Simulation summary

With r2SCAN meta-GGA, we obtain for SiSn3Zr5 (space group P6_3/mcm) a cell volume V (Z = 2) of 383.4 Å³. With RPBE, we obtain for CdZnO2 (space group P3m1) a cell volume V of 59.05 Å³ and a number of formula units Z of 1. With r2SCAN meta-GGA, we obtain for Ta3Re4Si (space group Pmmm) a cell volume V (Z = 1) of 124.1 Å³ and a volume per atom of 15.51 Å³. With HSE06 hybrid DFT, we obtain for GaNb (space group P2_1/m) a cell volume V of 65.57 Å³ and a number of atoms in the cell of 4. With PET-OMAD-S (machine-learned potential), we obtain for CaLi2Na2P2 (space group R-3m) a cell volume V (hexagonal axes) of 402.7 Å³ and a number of atoms in the cell of 21. Calculations on Cd4S2SeTe (space group P3m1) with PET-OMat-S (machine-learned potential) yield a cell volume V of 235.9 Å³, a number of atoms in the cell of 8 and a volume per atom of 29.49 Å³. Calculations on Cd2InN (space group P63/mmc) with r2SCAN+D3(BJ) yield a cell volume V (8 atoms) of 149.0 Å³. With r2SCAN meta-GGA, we obtain for O20Sn9Ti (space group C2/m) a cell volume V of 716.4 Å³ and a number of formula units Z of 2. Calculations on silica (SiO2) (space group Cc) with r2SCAN meta-GGA yield a cell volume V of 361.3 Å³ and a number of formula units Z of 8. With r2SCAN meta-GGA, we obtain for AlIr3NiSi3 (space group R3) a cell volume V (hexagonal axes, Z = 3) of 311.3 Å³ and a volume per atom of 12.97 Å³. With r2SCAN+rVV10, we obtain for LaS6Sb3 (space group P2_1/m) a cell volume V of 511.2 Å³ and a number of formula units Z of 2. Calculations on pseudo-scheelite cesium perrhenate with PBE0 yield a cell volume V of 551.0 Å³, a number of formula units Z of 4 and a volume per atom of 22.96 Å³.